Simulation summary

Compound	Symmetry	Method	Result
Ba8GaFe3Se4	Cm, monoclinic	PBEsol	conventional cell volume (32 atoms) 1110 Å³
FeCo2Pd2	I4/mmm, tetragonal	PBE	conventional cell volume (10 atoms) 130.3 Å³
zinc-blende AlP	-	PBEsol+D3(BJ)	cell volume V 159.9 Å³; number of atoms in the cell 8
α-SnS	Pnma	optPBE-vdW	conventional cell volume (Z = 4) 210.0 Å³
Mn2FeAl	Pmmm, orthorhombic	r2SCAN	unit cell volume (4 atoms) 53.12 Å³
MgAgScSe3	Cm	r2SCAN	volume of the conventional unit cell 326.9 Å³; number of atoms in the cell 12
MnSiO3 clinopyroxene	-	HSE06	unit cell volume (Z = 8) 469.6 Å³; volume per atom 11.74 Å³
Ag3Al	P-6m2, hexagonal	PET-OMat-S (machine-learned potential)	volume of the conventional unit cell (4 atoms) 69.26 Å³; volume per atom 17.31 Å³
Pd3CdPbS2	R-3m, rhombohedral	r2SCAN	volume of the conventional unit cell (hexagonal axes, 21 atoms) 416.6 Å³; volume per atom 19.84 Å³
Mn3Fe2O8	C2/m, monoclinic	r²SCAN+U	volume of the unit cell (26 atoms) 281.3 Å³
CdScAsSe	R3m	LDA	unit cell volume (hexagonal axes) 322.0 Å³; number of atoms in the cell 12
Ti2W	I4/mmm, tetragonal	r2SCAN	unit cell volume 99.38 Å³; number of formula units Z 2; volume per atom 16.56 Å³
CaRu3B2	P6/mmm	PBEsol	cell volume 77.40 Å³; number of atoms in the cell 6; volume per atom 12.90 Å³
ZrGeO4	Cmmm	PET-OMAD-S (machine-learned potential)	unit cell volume (Z = 2) 133.2 Å³; volume per atom 11.10 Å³
CaMnZn	P4/nmm, tetragonal	PBEsol	unit cell volume (6 atoms) 122.3 Å³
RbLiTa2O6	Pmm2, orthorhombic	MACE-MPA-0 (machine-learned potential)	volume of the conventional unit cell (10 atoms) 132.7 Å³; volume per atom 13.27 Å³